formula, space group, theory, remark, result
Rb2BaPaS4, P2/m, r2SCAN+rVV10, -, formation energy -1.92 eV per atom
BaGeSi3O9, P-6c2, r²SCAN, -, electronic permittivity 2.79; ionic permittivity 5.12; refractive index 1.67; birefringence 0.021; reflectance below the gap 0.063; electronic polarisability 16.1 Å³ per formula unit
Y2ScTe4, C2/m, r²SCAN, the magnetic order is undecided, largest atomic moment 0.30 μB; magnetisation 0.00 T; size of the spin polarisation at Fermi level 0.00 %; lead of parallel spins over the best other order -5 meV per magnetic atom
Li5InO4, P2/m, HSE06, -, calculated smallest direct gap 5.208 eV